First-principles data

We ran optPBE-vdW on TaWAs2 (Imm2) and found that its volume per atom is 17.3 A^3/atom.